DFT results

crystal & space group & method & result \\
\hline
ordered Cd0.2Zn0.8Se & P3m1, no. 156 & r²SCAN & electron Frohlich coupling 0.401; electron polaron binding 12 meV; electron polaron mass 0.14 m_e; mean longitudinal polar phonon 29 meV \\
Zn2SiO4 & I-42d & r²SCAN & electron Frohlich coupling 1.97; electron polaron binding 113 meV; electron polaron mass 0.52 m_e; hole Frohlich coupling 7.07; mean longitudinal polar phonon 56 meV \\
PbAl2S4 & Cccm & r²SCAN & electron Frohlich coupling 3.61; electron polaron binding 78 meV; mean longitudinal polar phonon 20 meV \\
Na2SiO3 & Cmc21, no. 36 & r²SCAN & electron Frohlich coupling 2.43; electron polaron binding 163 meV; electron polaron mass 0.77 m_e; mean longitudinal polar phonon 65 meV \\
Sn3GeSe4 & Pm & r2SCAN+rVV10 and r2SCAN & electron Frohlich coupling 0.448; electron polaron binding 9.8 meV; electron polaron mass 0.29 m_e; hole Frohlich coupling 0.484; hole polaron binding 11 meV; hole polaron mass 0.33 m_e \\
rhombohedral BS & - & r2SCAN+rVV10 and r2SCAN & electron Frohlich coupling 0.120; electron polaron binding 10 meV; electron polaron mass 0.48 m_e; hole Frohlich coupling 0.142; hole polaron binding 12 meV; hole polaron mass 0.62 m_e \\
LiErW2O8 & P2/c, no. 13 & r²SCAN & electron Frohlich coupling 7.89; hole Frohlich coupling 6.43; mean longitudinal polar phonon 50 meV \\
scheelite-type YVO4 & - & r²SCAN & electron Frohlich coupling 4.41; electron polaron binding 316 meV; hole Frohlich coupling 3.97; hole polaron binding 283 meV; hole polaron mass 9.5 m_e \\
TaN & I41md, no. 109 & r²SCAN & electron Frohlich coupling 0.071; electron polaron binding 4.8 meV; electron polaron mass 0.50 m_e; hole Frohlich coupling 0.041; hole polaron binding 2.8 meV; hole polaron mass 0.21 m_e \\
AgCd2InS4 & I-42m, no. 121 & r2SCAN+rVV10 and r2SCAN & electron Frohlich coupling 0.428; electron polaron binding 15 meV; electron polaron mass 0.15 m_e; hole Frohlich coupling 0.921; hole polaron binding 33 meV; mean longitudinal polar phonon 35 meV \\
RbReO4 & I41/a & r²SCAN & electron Frohlich coupling 7.69; hole Frohlich coupling 13.0; mean longitudinal polar phonon 25 meV \\
rhombohedral LaOF & R-3m, no. 166 & r²SCAN & electron Frohlich coupling 5.33; electron polaron binding 340 meV; hole Frohlich coupling 6.15; mean longitudinal polar phonon 59 meV \\